First-principles data

Crystal  Space group  Functional  Result
rhombohedral Fe₃Pt  R3̄m  EAM (force field)  conventional cell volume (hexagonal axes, 12 atoms) 146.8 Å³
hexagonal KS₂Y  P6₃/mmc  PBEsol  conventional cell volume (Z = 2) 200.4 Å³